Q: What does HSE06 hybrid DFT give for CuMnO3 (P-1, triclinic)?
A: The conventional cell volume (10 atoms) is 96.80 Å³.

Task: estimate the HSE06 hybrid DFT result for Cd4SSe2Te (Amm2, orthorhombic).
Answer: conventional cell volume (16 atoms) 473.7 Å³

Task: estimate the optB88-vdW result for ScAg2Zn (Fm-3m, cubic).
Answer: conventional cell volume (16 atoms) 283.3 Å³

Q: What does DFT (PBEsol) give for NbZr2GeO8 (Pmm2)?
A: The conventional cell volume (12 atoms) is 129.4 Å³.

Q: What does rev-vdW-DF2 give for Ge2InGaTe5 (P3m1, trigonal)?
A: The conventional cell volume is 254.6 Å³ and the number of atoms in the cell is 9.

Task: estimate the DFT (PBE) result for cubic BAs (F-43m, cubic).
Answer: conventional cell volume 111.5 Å³ and number of atoms in the cell 8

Q: What does r2SCAN meta-GGA give for Co8Mn3AlGa4 (Pm-3m)?
A: The conventional cell volume is 185.7 Å³ and the number of formula units Z is 1.

Q: What does PET-OMAD-S (machine-learned potential) give for Ti2ZnN MAX phase?
A: The conventional cell volume (8 atoms) is 101.3 Å³.

Q: What does r2SCAN meta-GGA give for HfNb3CN3 (Amm2, orthorhombic)?
A: The conventional cell volume is 178.7 Å³ and the number of atoms in the cell is 16.

Q: What does HSE06 hybrid DFT give for CaMg2AsP (Cmmm, orthorhombic)?
A: The conventional cell volume is 445.1 Å³ and the number of atoms in the cell is 20.

Task: estimate the PBEsol0 result for Mg2SiO4 (P-3m1, trigonal).
Answer: conventional cell volume (14 atoms) 143.1 Å³

Task: estimate the DFT (PBEsol) result for CuAu-ordered InGaP2 (P-4m2).
Answer: conventional cell volume 90.52 Å³ and number of formula units Z 1

Task: estimate the GFN1-xTB (tight binding) result for WMoS3Se (P3m1, trigonal) (remark: doubtful: it relaxed to a cell whose proportions differ from the given one's by over 8%).
Answer: conventional cell volume 106.4 Å³ and number of formula units Z 1

Q: What does DFT (PBEsol) give for U2Rh2Ga (P4/mbm, tetragonal)?
A: The conventional cell volume (Z = 2) is 187.4 Å³.

Task: estimate the DFT (PBEsol) result for Pt2Al3 (P-3m1, trigonal).
Answer: conventional cell volume (Z = 1) 79.34 Å³

Task: estimate the r²SCAN+D3(BJ)-ATM result for Li2TiTeO6 (R3, rhombohedral).
Answer: conventional cell volume (hexagonal axes, Z = 3) 316.4 Å³ and volume per atom 10.55 Å³